* wurtzite lanthanum nitride: r²SCAN D<sub>calc</sub> 5.73 g/cm³, decomposition energy (negative if stable) 12 meV atom⁻¹ [experimental value: LaN (Fm-3m): density 6.813 g/cm³ (X-ray)]
* rubidium pentafluoroantimonate in Cmcm, #63: r²SCAN D<sub>calc</sub> 4.32 g/cm³, decomposition energy (negative if stable) -57 meV atom⁻¹, atomization energy per atom 3.88 eV per atom
* Ir<sub>3</sub>Zr<sub>5</sub>C in P6<sub>3</sub>/mcm, #193: r²SCAN D<sub>calc</sub> 11.05 g/cm³, decomposition energy (negative if stable) 78 meV atom⁻¹, atomization energy per atom 7.22 eV per atom, Fermi-level density of states 0.90 per eV per atom
* LiGe in I4<sub>1</sub>/a, #88: GGA-PBEsol D<sub>calc</sub> 3.93 g/cm³, Fermi-level density of states 0.13 per eV per atom [experimental value: density 3.75 g/cm³]
* Co<sub>2</sub>SrBaO<sub>5</sub> in P4/mbm, #127: PBE+U D<sub>calc</sub> 5.57 g/cm³
* cerium(IV) silicate in I4<sub>1</sub>/amd, #141: r²SCAN D<sub>calc</sub> 5.06 g/cm³, atomization energy per atom 6.68 eV per atom
* HgRe<sub>2</sub>Ti<sub>4</sub> in P4/nmm, #129: r²SCAN+rVV10 D<sub>calc</sub> 11.04 g/cm³, atomization energy per atom 5.49 eV per atom, Fermi-level density of states 0.47 per eV per atom
* NbC<sub>10</sub>F<sub>5</sub> in Cmmm, #65: r²SCAN+rVV10 D<sub>calc</sub> 2.12 g/cm³, decomposition energy (negative if stable) 73 meV atom⁻¹, atomization energy per atom 6.71 eV per atom, Fermi-level density of states 0.20 per eV per atom
* alpha-GaO(OH) in Pnma: r²SCAN+rVV10 D<sub>calc</sub> 5.26 g/cm³, atomization energy per atom 4.55 eV per atom [experimental value: density 5.23 g/cm³ (orthorhombic, 298 K)]
* LiBaP7 in R3m: r²SCAN D<sub>calc</sub> 2.44 g/cm³, decomposition energy (negative if stable) 113 meV atom⁻¹, atomization energy per atom 3.48 eV per atom
* Ti<sub>2</sub>Co<sub>2</sub>Sr<sub>4</sub>O<sub>11</sub> in I4/mmm, #139: r²SCAN D<sub>calc</sub> 5.40 g/cm³, atomization energy per atom 5.77 eV per atom
* InGa2AlP4 in P-42m: GGA-PBEsol D<sub>calc</sub> 3.925 g/cm³, average nearest-neighbor distance 2.390 Å, cell parameter a 5.546 Å, unit-cell parameter c 5.572 Å, average distance from the P site to its 4 nearest neighbors 2.407 Å
* cubic potassium hexaiodoplatinate: r²SCAN+rVV10 D<sub>calc</sub> 5.01 g/cm³, decomposition energy (negative if stable) 19 meV atom⁻¹, atomization energy per atom 2.69 eV per atom [experimental value: density 4.963 g/cm³ (298 K)]
* Ga<sub>3</sub>Fe<sub>5</sub>O<sub>12</sub> in P1, #1: GGA-PBE D<sub>calc</sub> 5.52 g/cm³, decomposition energy (negative if stable) 77 meV atom⁻¹, atomization energy per atom 4.90 eV per atom
* CrBaS<sub>2</sub> in P4/nmm, #129: r²SCAN D<sub>calc</sub> 4.32 g/cm³, decomposition energy (negative if stable) 13 meV atom⁻¹, atomization energy per atom 4.52 eV per atom
* VMn<sub>2</sub>Br<sub>6</sub> in P2/m, #10: r²SCAN+rVV10 D<sub>calc</sub> 4.66 g/cm³, atomization energy per atom 3.51 eV per atom
* Cs<sub>4</sub>BS<sub>2</sub>I<sub>3</sub> in P4/mmm, #123, non-spin-polarized: r²SCAN D<sub>calc</sub> 3.73 g/cm³, atomization energy per atom 3.31 eV per atom
* AlCu<sub>2</sub> in Fddd, #70: r²SCAN D<sub>calc</sub> 6.90 g/cm³, decomposition energy (negative if stable) 49 meV atom⁻¹, atomization energy per atom 3.98 eV per atom, Fermi-level density of states 0.24 per eV per atom
* GdPd2P2 in I4/mmm: r²SCAN D<sub>calc</sub> 8.63 g/cm³, decomposition energy (negative if stable) 11 meV atom⁻¹, atomization energy per atom 4.81 eV per atom, Fermi-level density of states 0.26 per eV per atom
* half-Heusler NiYSb, (001) plane strained biaxially by +3.6%: GGA-PBEsol D<sub>calc</sub> 6.861 g/cm³, average nearest-neighbor distance 2.768 Å, minimum first-shell distance around Ni 2.768 Å, longest Ni–neighbour distance in the first coordination sphere 2.768 Å, (001) out-of-plane strain -1.468 %
* CaLa3AlSi5 in Amm2: r²SCAN D<sub>calc</sub> 4.48 g/cm³, decomposition energy (negative if stable) 15 meV atom⁻¹, atomization energy per atom 4.80 eV per atom, Fermi-level density of states 0.45 per eV per atom
* Be<sub>10</sub>Ta<sub>2</sub>C<sub>7</sub> in P-3m1, #164: r²SCAN+rVV10 D<sub>calc</sub> 6.09 g/cm³, decomposition energy (negative if stable) 14 meV atom⁻¹, atomization energy per atom 6.14 eV per atom, Fermi-level density of states 0.08 per eV per atom
* CuSb in P6<sub>3</sub>/mmc, #194: r²SCAN+rVV10 D<sub>calc</sub> 8.10 g/cm³, decomposition energy (negative if stable) 31 meV atom⁻¹, atomization energy per atom 3.43 eV per atom, Fermi-level density of states 0.44 per eV per atom
* 2H-YCuO2 in P63/mmc: r²SCAN+rVV10 D<sub>calc</sub> 5.05 g/cm³, decomposition energy (negative if stable) 35 meV atom⁻¹, atomization energy per atom 6.16 eV per atom
* Ga<sub>2</sub>Zn<sub>2</sub>Sr in I4/mmm, #139: r²SCAN D<sub>calc</sub> 5.91 g/cm³, decomposition energy (negative if stable) -4 meV atom⁻¹, atomization energy per atom 2.50 eV per atom, Fermi-level density of states 0.31 per eV per atom
* Rh2MnH3 in Cmmm: r²SCAN D<sub>calc</sub> 8.97 g/cm³, decomposition energy (negative if stable) -8 meV atom⁻¹, atomization energy per atom 3.69 eV per atom, Fermi-level density of states 0.23 per eV per atom
* CrNa<sub>2</sub>Cl<sub>4</sub> in C2/c, #15: r²SCAN+U D<sub>calc</sub> 2.24 g/cm³
* Ta<sub>2</sub>ZnS<sub>4</sub> in Pnnm, #58: r²SCAN D<sub>calc</sub> 7.58 g/cm³, decomposition energy (negative if stable) 48 meV atom⁻¹, atomization energy per atom 5.27 eV per atom
* InCuSi<sub>4</sub>As<sub>4</sub> in P2/c, #13: HSE D<sub>calc</sub> 4.45 g/cm³, decomposition energy (negative if stable) 75 meV atom⁻¹
* Be<sub>2</sub>Ni<sub>2</sub>Hf in I4/mmm, #139: r²SCAN D<sub>calc</sub> 9.08 g/cm³, atomization energy per atom 5.04 eV per atom, Fermi-level density of states 0.432 per eV per atom
* t-zirconia: r²SCAN+rVV10 D<sub>calc</sub> 6.09 g/cm³, decomposition energy (negative if stable) 20 meV atom⁻¹, atomization energy per atom 7.67 eV per atom [experimental value: density 6.1 g/cm³ (tetragonal, high-temperature form); ZrO2 (phase not stated): cohesive energy 7.573 eV per atom (heats of formation)]
* SrMg6Si4 in R-3c: r²SCAN D<sub>calc</sub> 2.43 g/cm³, decomposition energy (negative if stable) 242 meV atom⁻¹, atomization energy per atom 2.84 eV per atom, Fermi-level density of states 0.36 per eV per atom